First-principles data

| Crystal | Symmetry | System | Theory | Remark | Result |
|---|---|---|---|---|---|
| FeHg₂Al₃Ga₃ | P6̄2m | - | MACE-MPA-0 (machine-learned potential) | - | elastic constant C11 56.74 GPa; elastic constant C12 70.23 GPa; elastic constant C13 39.79 GPa; elastic constant C33 48.28 GPa; elastic constant C44 -4.67 GPa |
| wurtzite-derived Mg₂PN₃ | - | substitutional lithium impurity at the magnesium site | r2SCAN with HSE06 band edges | further charges may be stable | zero phonon line (electron capture at charge 0) 4.39 eV; relaxation energy (electron capture at charge 0) 0.84 eV; mean phonon energy (electron capture at charge 0) 79 meV; lower bound on the Huang Rhys factor (electron capture at charge 0) 10.6; classical barrier to nonradiative capture (electron capture at charge 0) 3.75 eV; emission peak if radiative (electron capture at charge 0) 3.55 eV |
| Au₃Ag₄ | C2/m | (100) slab, 12.3 Å thin film | HISS | doubtful | density of states within about 0.2 eV of the Fermi level 0.226 states/eV per atom |
| TaFeAl | Amm2 | - | r2SCAN | - | formation energy -0.30 eV/atom |
| Fe₂RuB₃ | R32 | - | r2SCAN | - | bulk modulus 308 GPa |
| NaGaIn₂Br₆ | R3̄ | - | PBEsol | - | electron effective mass 1.40 m_e |
| MnW₂Se₂S₄ | Pc | - | r2SCAN+rVV10 shifted to the HSE06 gap | - | computed onset above band gap 0.87 eV; onset of direct absorption at 10 per μm 2.08 eV; direct absorption at 589 nm 12 per μm; efficiency of an ideal solar cell 0.5 μm thick by direct absorption 6.9 % |
| PtCuSi | Pnma | - | r2SCAN | - | unscreened plasma energy of free electrons 4.84 eV; least unscreened plasma energy over polarisations 3.89 eV; lowest plasmon 19.62 eV; plasmonic quality −ε1/ε2 at 633 nm 0.10; sunlight absorbed by an opaque piece 42 %; daylight through a 10 nm film 29 % |